Computed values

[DFT (r2SCAN)] Ti₆BP₂ [P6̄2m]: reflectance (450 nm) = 41 %, reflectance (550 nm) = 55 %, reflectance (633 nm) = 60 %, reflectance (650 nm) = 60 %
[DFT (r2SCAN)] LaRhPdSn [P-6m2]: reflectance (450 nm) = 45 %, reflectance (550 nm) = 46 %, reflectance (633 nm) = 51 %, reflectance (650 nm) = 51 %
[r2SCAN+rVV10] Ba₃Au₂Zn₂Sb₄ [P3̄m1]: reflectance (450 nm) = 42 %, reflectance (550 nm) = 45 %, reflectance (633 nm) = 50 %, reflectance (650 nm) = 50 %
[DFT (r2SCAN)] ordered Hf₀.₅Zr₀.₅Ru [P4/mmm]: reflectance (450 nm) = 47 %, reflectance (550 nm) = 50 %, reflectance (633 nm) = 53 %, reflectance (650 nm) = 54 %
[DFT (r2SCAN)] RhCu₅Zn₆ [Cmmm]: reflectance (450 nm) = 50 %, reflectance (550 nm) = 64 %, reflectance (633 nm) = 74 %, reflectance (650 nm) = 76 %
[DFT (r2SCAN)] Sr₂Pd₅As₄ [Fmmm]: reflectance (450 nm) = 39 %, reflectance (550 nm) = 47 %, reflectance (633 nm) = 46 %, reflectance (650 nm) = 46 %
[DFT (r2SCAN)] RuRh5 [Cmmm]: reflectance (450 nm) = 77 %, reflectance (550 nm) = 82 %, reflectance (633 nm) = 82 %, reflectance (650 nm) = 82 %
[DFT (r2SCAN)] Hf₄FeCo₃ [I4/mmm]: reflectance (450 nm) = 49 %, reflectance (550 nm) = 47 %, reflectance (633 nm) = 43 %, reflectance (650 nm) = 43 %